Task: estimate the r2SCAN meta-GGA result for Cs3AgBr2 in #139.
Answer: min. optical phonon freq. at Γ (imag. as negative) 18.26 cm^-1